Formula, Space group, System, Functional, Remark, Result
Ni5GeAs2, Immm, -, r2SCAN meta-GGA, -, reflectance (450 nm) 43 %; reflectance (550 nm) 57 %; reflectance (633 nm) 60 %; reflectance (650 nm) 60 %
Ca2CrMoO6, P21/c, -, r2SCAN+U shifted to the HSE06 gap, -, refractive index at long wavelengths 2.40; electronic permittivity 5.76; refractive index at 589 nm 2.37; birefringence at long wavelengths 0.066; birefringence at 589 nm 0.587; onset of direct absorption at 1 per μm 1.76 eV
amorphous As37Sb22Te41 (at.%), -, -, r2SCAN+rVV10, a learned potential made the glass, harmonic heat capacity (500 K) 0.231 J/(g K); harmonic heat capacity (600 K) 0.231 J/(g K)
F-43m YNiBi(110) on I-42d ZnGeP2(110), -, -, r2SCAN+rVV10, -, work of separation 1.69 J/m²; shortest distance across 2.20 Å; interface dipole -1.28 eV
Al(111)–single-layer PdSe2 interface, -, -, r2SCAN+rVV10, the sheet didn't stay whole, unrelaxed work of separation 1.961 J/m²; spacing 2.261 Å; work function of the contact 4.122 eV; change of vacuum level on adding the sheet 0.948 eV
Zr2PbC MAX phase, -, "(11-20) facet, 6.7 Å film", vdW-DF, -, density of states within about 0.2 eV of the Fermi level 0.721 states/eV per atom
CdZn2HgSeTe3, Cm, -, r2SCAN meta-GGA, -, volume 30.2 Å³ per atom
HfRu4Sn3, I4/mmm, -, r2SCAN meta-GGA, -, permittivity at 633 nm (ε1) 13; permittivity at 633 nm (ε2) 19
Ba4AsO, Cm, -, r2SCAN+rVV10, -, elastic constant (C11) 18.3 GPa; elastic constant (C12) 11.7 GPa; elastic constant (C13) 6.3 GPa; elastic constant (C22) 31.6 GPa; elastic constant (C23) 12.8 GPa; elastic constant (C33) 21.1 GPa
Cu2Ga2TeS3, C2, -, r2SCAN meta-GGA, -, Frohlich coupling (hole) 0.38; Frohlich coupling (electron) 0.20
LaYCu2O4, P-3m1, -, r2SCAN meta-GGA, -, mean electron effective mass 0.96 electron masses
"amorphous ZnO–Al2O3 (78 mol% ZnO, 22 mol% Al2O3)", -, -, r2SCAN with HSE06's shift, a learned potential made the glass, refractive index at 633 nm 1.817
TaNb4N5, R-3m, -, DFT (PBEsol), -, density of states within about 0.2 eV of the Fermi level 0.459 states/eV per atom
LiMgAlF6, P321, -, r2SCAN meta-GGA, -, mean on site force constant (Li) 57 N/m; mean on site force constant (Mg) 181 N/m; mean on site force constant (Al) 413 N/m; mean on site force constant (F) 152 N/m
Cu2Ti3P6TeO24, R3, -, r2SCAN meta-GGA, -, field gradient Vzz (Te) -0.79 ×10²¹ V/m²; field gradient's asymmetry (Te) 0.00
Sc3Zr4TaN8, R-3m, -, r2SCAN meta-GGA, -, elastic constant (C11) 477 GPa; elastic constant (C12) 129 GPa; elastic constant (C13) 157 GPa; elastic constant (C33) 452 GPa; elastic constant (C44) 189 GPa; elastic constant (C14) -25.2 GPa